We ran DFT (LDA) on orthorhombic As and found that its unit cell volume (8 atoms) is 168.4 Å³.
When hexagonal AlB₂ [P6/mmm] is calculated with DFT (r2SCAN), the volume of the unit cell is 25.26 Å³, the number of formula units Z is 1 and the volume per atom is 8.422 Å³.
We ran DFT (PBEsol) on tetragonal HfRuPtSi₂ [I4̄m2] and found that its unit cell volume is 152.2 Å³, its number of formula units Z is 2 and its volume per atom is 15.22 Å³.
We ran DFT (r2SCAN) on monoclinic MgPd₃As [C2/m] and found that its unit-cell volume (Z = 4) is 312.2 Å³.
We ran r2SCAN+rVV10 on rhombohedral TiW₃S₆Se₂ [R3̄m] and found that its unit cell volume (hexagonal axes, 36 atoms) is 667.1 Å³.
We ran DFT (r2SCAN) on monoclinic MnFe₆Co₂ [C2/m] and found that its unit-cell volume is 211.0 Å³ and its number of formula units Z is 2.
When orthorhombic HfWO₅ [Pmc2₁] is calculated with DFT (PBEsol), the unit cell volume is 268.1 Å³ and the number of atoms in the cell is 14.
We ran r2SCAN+rVV10 on triclinic PdPtS₃ [P1̄] and found that its cell volume V (10 atoms) is 207.7 Å³.